| Compound | Space group | Functional | Remark | Result |
|---|---|---|---|---|
| BaMnCuAs$_{2}$ | I-4m2, tetragonal | r2SCAN | - | C$_{11}$ 117 GPa; C$_{12}$ 22.4 GPa; C$_{13}$ 43.9 GPa; C$_{33}$ 71.6 GPa; C$_{44}$ 31.8 GPa; C$_{66}$ 30.3 GPa |
| InGa$_{4}$Sb$_{5}$ | Imm2, orthorhombic | r2SCAN | - | mean atomic volume 30.0 Å³/atom |
| Ag$_{2}$CdZn$_{3}$Ga$_{2}$S$_{8}$ | P1, triclinic | r2SCAN | signs depend on the cell's orientation | r11 (ionic) -0.94 pm/V; r31 (ionic) 0.66 pm/V; r21 (ionic) 0.58 pm/V; r62 (ionic) 0.56 pm/V; r53 (ionic) 0.52 pm/V; r23 (ionic) 0.02 pm/V |
| KBaHg$_{6}$ | P-6m2, hexagonal | r2SCAN | - | R at λ = 450 nm 46 %; R at λ = 550 nm 20 %; R at λ = 633 nm 50 %; R at λ = 650 nm 55 % |